First-principles data

beryllium hypophosphite (space group P41212), electron trapped by its own lattice distortion; r2SCAN+rVV10; activation energy for hopping: 0.53 eV